compound  symmetry  case  functional  remark  result
tetragonal Pt4PdLa2Si3  P-4m2  -  r²SCAN  -  Pt 5d PDOS per atom integrated over occupied states 8.9; band center ε_5d − E_F of occupied Pt states -3.95 eV; Si 3p PDOS per atom integrated over occupied states 2.8; band center ε_3p − E_F of occupied Si states -3.92 eV
Si4C3Ge  P-43m  at 1.5 GPa  PBEsol  without LO-TO splitting  highest phonon wavenumber at q = 0 (without LO–TO splitting) 657 cm^-1
monoclinic Sc5MgN6  C2/m  -  PET-OMAD-S (machine-learned potential)  -  formation energy -1.81 eV atom⁻¹
orthorhombic In2RhSc3  Cmmm  -  r²SCAN  -  free-carrier plasma frequency 2.80 eV; rms Fermi velocity ⟨v_F²⟩^(1/2) 3.29 ×10⁵ m/s; resistivity–mean free path product (ρλ) 22.3 ×10⁻¹⁶ Ω m²; plasma frequency along the direction where it is lowest 2.36 eV; ω_p,max 3.01 eV; resistivity × MFP along the best axis 19.7 ×10⁻¹⁶ Ω m²
TiSnO4  I41md  F on O's site, site 8b at 0 0.2 0.24, in the growth that favours it most  r²SCAN with HSE06 band edges  further charges may be stable  defect formation energy ΔH_D,q (q = +1, E_F = E_V) -2.72 eV; defect formation energy ΔH_D,q (q = 0, E_F = E_V) 0.39 eV
CuZnF4  C2/c  -  r²SCAN+U  -  EFG V_zz (Cu) -18.7 ×10²¹ V/m²; EFG asymmetry (Cu) 0.08; abs(C_Q) for Cu 99.6 MHz; highest ν_NQR(Cu) 49.9 MHz; EFG V_zz (Zn) -3.37 ×10²¹ V/m²; EFG asymmetry (Zn) 0.56
triclinic C10H5F3N4S  P-1  -  r²SCAN+rVV10  -  CBM effective mass 4.40 m_0
Ca2TaVO6  P21/c  -  HSE06  -  electronic dielectric constant 4.44; refractive index n 2.11; refractive index anisotropy (Δn) 0.023; electronic zero-frequency reflectivity R(0) 0.127; electronic polarisability 14.9 Å³ per formula unit